crystal, symmetry, system, method, result, experiment
LaFe2Si, R-3m, -, PBEsol+DMFT, Sommerfeld constant 73.96 mJ/(mol K²), -
Ba2GaGeN, P21/m, -, r2SCAN+rVV10, vibrational contribution to the entropy at 50 K 28.0 J/(mol K); vibrational contribution to the entropy at 100 K 75.0 J/(mol K); vibrational contribution to the entropy at 200 K 143.0 J/(mol K); vibrational contribution to the entropy at 298 K 188.0 J/(mol K); vibrational contribution to the entropy at 600 K 271.5 J/(mol K); vibrational contribution to the entropy at 1000 K 334.5 J/(mol K), -
SrCuZnGa2, I-4m2, -, r2SCAN meta-GGA, energy above hull (E_hull) 48 meV/atom; atomization energy per atom 2.93 eV atom⁻¹; DOS at E_F 0.43 per eV per atom; bare Sommerfeld coefficient 5.05 mJ/(mol K²); crystal density 6.05 g cm⁻³, -
MoTe2, -, two-dimensional (2D) nanosheet, PBEsol+DMFT, Sommerfeld constant 1.719 mJ/(mol K²), -
HfTiNbSn, P4mm, (001) plane strained biaxially by -1.6%, PBEsol+DMFT, Sommerfeld constant 7.580 mJ/(mol K²), -
Na3LuF7, Cm, -, r2SCAN meta-GGA, energy above hull (E_hull) 60 meV/atom; atomization energy per atom 4.42 eV atom⁻¹; DOS at E_F 0.13 per eV per atom; bare Sommerfeld coefficient 3.3 mJ/(mol K²); crystal density 4.17 g cm⁻³, -
Ca2AgN, Cmcm, -, r2SCAN meta-GGA, energy above hull (E_hull) 0.0 meV/atom; atomization energy per atom 3.66 eV atom⁻¹; DOS at E_F 0.12 per eV per atom; bare Sommerfeld coefficient 1.12 mJ/(mol K²); crystal density 4.16 g cm⁻³, -
Sc6PdAl5, Cmmm, -, r2SCAN meta-GGA, energy above hull (E_hull) 41 meV/atom; atomization energy per atom 4.38 eV atom⁻¹; DOS at E_F 0.61 per eV per atom; bare Sommerfeld coefficient 17.4 mJ/(mol K²); crystal density 3.70 g cm⁻³, -
NbTa4, I4/mmm, on the lattice of NbW4, PBEsol+DMFT, Sommerfeld constant 14.275 mJ/(mol K²), -
Zr7Rh2Pt2, Imm2, -, r2SCAN meta-GGA, energy above hull (E_hull) 77 meV/atom; atomization energy per atom 6.34 eV atom⁻¹; DOS at E_F 0.89 per eV per atom; bare Sommerfeld coefficient 23.1 mJ/(mol K²); crystal density 9.04 g cm⁻³; formation energy with SOC -0.693 eV atom⁻¹, -
Nb6Co16Si7 G phase, -, -, r2SCAN meta-GGA, vibrational contribution to the entropy at 50 K 26 J/(mol K); vibrational contribution to the entropy at 100 K 154 J/(mol K); vibrational contribution to the entropy at 200 K 455 J/(mol K); vibrational contribution to the entropy at 298 K 693 J/(mol K); vibrational contribution to the entropy at 600 K 1163 J/(mol K); vibrational contribution to the entropy at 1000 K 1525 J/(mol K), -
Fe2TiO5, Cmcm, -, r2SCAN+U, vibrational contribution to the entropy at 50 K 4.8 J/(mol K); vibrational contribution to the entropy at 100 K 27.2 J/(mol K); vibrational contribution to the entropy at 200 K 85.6 J/(mol K); vibrational contribution to the entropy at 298 K 140.0 J/(mol K); vibrational contribution to the entropy at 600 K 259.2 J/(mol K); vibrational contribution to the entropy at 1000 K 356.0 J/(mol K), "standard entropy 156.48 J/(mol K) (pseudobrookite, 298 K)"
Cu4S3O, I-42m, -, PBEsol+DMFT, Sommerfeld constant 7.352 mJ/(mol K²), -
o'-P2O5, -, -, r2SCAN+rVV10, vibrational contribution to the entropy at 50 K 4.9 J/(mol K); vibrational contribution to the entropy at 100 K 21.0 J/(mol K); vibrational contribution to the entropy at 200 K 60.2 J/(mol K); vibrational contribution to the entropy at 298 K 95.9 J/(mol K); vibrational contribution to the entropy at 600 K 183.4 J/(mol K); vibrational contribution to the entropy at 1000 K 261.8 J/(mol K), "P4O10 (hexagonal, R3c): standard entropy 228.86 J/(mol K) (298.15 K)"
LaMg11, I41/amd, -, r2SCAN meta-GGA, energy above hull (E_hull) 26 meV/atom; atomization energy per atom 1.94 eV atom⁻¹; DOS at E_F 0.38 per eV per atom; bare Sommerfeld coefficient 10.9 mJ/(mol K²); crystal density 2.30 g cm⁻³, -
BaPdIn2Si, I4mm, -, r2SCAN meta-GGA, energy above hull (E_hull) 56 meV/atom; atomization energy per atom 3.71 eV atom⁻¹; DOS at E_F 0.42 per eV per atom; bare Sommerfeld coefficient 5.00 mJ/(mol K²); crystal density 6.81 g cm⁻³, -